Calculated properties

O3-NaRhO<sub>2</sub>, p-type transport by r2SCAN+SOC (remark: The undoped crystal's own electrons and holes change the coefficient by 10 μV/K or more up to 10¹⁸ per cm³ at 900 K, and the second set's often at heavier doping and lower temperature too. Those values hang on the gap, and on giving electrons and holes the same relaxation time. r2SCAN usually makes a gap too narrow. HSE06 gives these bands a gap of 3.22 eV; The holes are so heavy that they may hop rather than move in bands, which the calculation assumes) => absolute Seebeck coefficient S(T = 300 K) at doping level N = 1e+18 cm⁻³ 823 μV K⁻¹, absolute Seebeck coefficient S(T = 300 K) at doping level N = 1e+19 cm⁻³ 624 μV K⁻¹, absolute Seebeck coefficient S(T = 300 K) at doping level N = 1e+20 cm⁻³ 426 μV K⁻¹, absolute Seebeck coefficient S(T = 300 K) at doping level N = 1e+21 cm⁻³ 229 μV K⁻¹
ZnBeS2 (space group Pmn21), electrons by HSE06+SOC => absolute Seebeck coefficient S(T = 300 K) at doping level N = 1e+18 cm⁻³ -390 μV K⁻¹, absolute Seebeck coefficient S(T = 300 K) at doping level N = 1e+19 cm⁻³ -203 μV K⁻¹, absolute Seebeck coefficient S(T = 300 K) at doping level N = 1e+20 cm⁻³ -90 μV K⁻¹, absolute Seebeck coefficient S(T = 300 K) at doping level N = 1e+21 cm⁻³ -27 μV K⁻¹